DFT results

In the lab, unstrained In2O3 (cubic, Ia-3) shows a band gap of 2.8 eV. GW (G0W0 from HSE06) predicts that indium(III) oxide (space group Cmc21, #36) (+3% (001) biaxial strain) has a calculated smallest direct gap of 3.265 eV. WC predicts that Cu2HgSiSeTe3 (space group Cm) (remark: doubtful: the gap is so narrow that the bands may be crossed or inverted) has a calculated smallest direct gap of 0.046 eV.